r²SCAN+SOC predicts that the SrIr$_{2}$As$_{2}$ (100) surface (space group I4/mmm) (6.1-Å-thick slab) (remark: doubtful: it includes the strain energy of another functional's geometry) has a specific surface energy of 1.10 J/m2. r²SCAN+rVV10 predicts that cubic inverse perovskite Ba$_{3}$SnN has a Ba 5p PDOS per atom integrated over occupied states of 6.0, a Ba 5p-band center vs. E$_{F}$ (occupied states) of -13.11 eV, a Sn 5s PDOS per atom integrated over occupied states of 1.7, a Sn 5s-band center vs. E$_{F}$ (occupied states) of -6.01 eV, a Sn 5p PDOS per atom integrated over occupied states of 3.9 and a Sn 5p-band center vs. E$_{F}$ (occupied states) of -0.52 eV. r2SCAN predicts that Ba8PtAgAu2 (space group P2/m) has a Ba 5p PDOS per atom integrated over occupied states of 6.0, a Ba 5p-band center vs. E$_{F}$ (occupied states) of -14.59 eV, a Pt 5d PDOS per atom integrated over occupied states of 9.5, a Pt 5d-band center vs. E$_{F}$ (occupied states) of -3.08 eV, an Ag 4d PDOS per atom integrated over occupied states of 9.9 and an Ag 4d-band center vs. E$_{F}$ (occupied states) of -5.23 eV. r2SCAN predicts that CuIn$_{2}$ (space group C2/c) has a principal component of the electric field gradient at the copper site of -1.89 ×10²¹ V/m², a Cu-site field-gradient asymmetry parameter of 0.00, an absolute value of the nuclear quadrupole coupling constant of copper of 10.0 MHz, a position of the highest-frequency peak in the copper NQR spectrum of 5.02 MHz, a principal component of the electric field gradient at the indium site of -5.16 ×10²¹ V/m² and an In-site field-gradient asymmetry parameter of 0.21. r2SCAN gives NiSi(010)/Si(001) interface with Ir substituted for Ni (0.84 x 10^14 cm^-2) (remark: an idealized interface; this method failed its lab check) an interface segregation energy with respect to a bulk-like site in NiSi of -0.44 eV and an n-type SBH modulation by the interfacial dopant, relative to the undoped contact of 0.03 eV. r²SCAN+rVV10 predicts that La4Sb2AsS (space group P2/m) has an elastic stiffness constant C$_{44}$ of 55.4 GPa, an elastic stiffness constant C$_{55}$ of 55.6 GPa, an elastic stiffness constant C$_{66}$ of 38.8 GPa, an elastic stiffness constant C$_{15}$ of -20.7 GPa, an elastic stiffness constant C$_{25}$ of 19.5 GPa and an elastic stiffness constant C$_{35}$ of -0.5 GPa. r²SCAN+D3(BJ) gives Hf$_{2}$Zr$_{2}$S$_{5}$Se$_{3}$ (space group Pm) a cell length a of 6.385 Å, a unit-cell parameter b of 3.688 Å, a unit-cell parameter c of 12.02 Å, a crystal density of 5.496 g/cc, a ⟨d$_{NN}$⟩ of 2.573 Å and an interaxial angle β in the conventional cell of 90.59 degrees. r²SCAN+U gives Na$_{2}$ZnMn$_{2}$O$_{6}$ (space group C2/m) a principal component of the electric field gradient at the sodium site of -1.34 ×10²¹ V/m², a Na-site field-gradient asymmetry parameter of 0.24, an absolute value of the nuclear quadrupole coupling constant of sodium of 3.38 MHz, a position of the highest-frequency peak in the sodium NQR spectrum of 1.71 MHz, a principal component of the electric field gradient at the zinc site of 3.94 ×10²¹ V/m² and a Zn-site field-gradient asymmetry parameter of 0.65. r2SCAN predicts that Cu$_{12}$GeV$_{4}$S$_{16}$ (space group R3m) (remark: the magnetic order is undecided) has a magnetic moment per atom of 0.06 μ_B/atom. r²SCAN+rVV10 shifted to the HSE06 gap predicts that C$_{10}$H$_{8}$CaF$_{4}$O$_{6}$ (space group C2/c) has a static index of refraction (electronic only) of 1.57, an electronic contribution to the dielectric constant of 2.46, a n(589 nm) of 1.60, a long-wavelength birefringence of 0.175, a birefringence at 589 nm of 0.193 and an Abbe number of 26. HSE06 predicts that IrNb$_{3}$S$_{8}$ (space group C2/m) has a calculated bandgap of 0.00 eV. r²SCAN+U gives RbNa2Fe3(P2O7)2Cl (space group C2/c) a bulk-to-shear modulus ratio of 1.72, a speed of sound (longitudinal) of 5.69 km s⁻¹, a shear-wave speed c$_{s}$ of 3.26 km s⁻¹, a Debye velocity of 3.62 km s⁻¹, a Debye characteristic temperature of 458 K and a minimum lattice thermal conductivity of 1.2 W/m-K. r2SCAN predicts that RbKPb2Sb2 (space group P3m1) has a volume of 39.6 Å³ per atom. r²SCAN+rVV10 predicts that a film of CuZn(110) on HfSi$_{2}$(101) (C49 structure) has a work of separation of 2.39 J/m2, a work of adhesion (limited to the metal's work of cohesion) of 2.39 J/m2, a θ$_{c}$ of 61 degrees and a metal–substrate distance of 1.77 Å. r²SCAN+rVV10 predicts that gamma-GeSe (space group P63mc) (at 300 K) has a 100 × F$_{cubic}$/F$_{harmonic}$ at classical thermal displacements of 19, a percent of heat-carrying phonon scattering due to four-phonon processes of 7 and a wave-like tunneling share of κ$_{L}$ in percent of 2. r²SCAN+U+rVV10 predicts that Cs$_{2}$FeCl$_{4}$ (space group I4/mmm) has an ab-plane hole mass of 4.7 m_0.